Calculations on ScCoBC [P4/nmm] with DFT (r2SCAN) yield an energy above the convex hull of 35 meV atom⁻¹, a cohesive energy per atom of 6.13 eV atom⁻¹, a total DOS at the Fermi energy of 0.43 per eV per atom, a bare Sommerfeld coefficient of 4.04 mJ/(mol K²) and a mass density of 4.91 g/cm³.

With DFT (r2SCAN), we obtain for tetragonal Sn₂FeNb [I4mm] an energy above the convex hull of 126 meV atom⁻¹, a cohesive energy per atom of 4.36 eV atom⁻¹, a total DOS at the Fermi energy of 0.55 per eV per atom, a bare Sommerfeld coefficient of 5.16 mJ/(mol K²), a mass density of 8.12 g/cm³ and an energy of formation including the spin-orbit interaction of 0.042 eV atom⁻¹.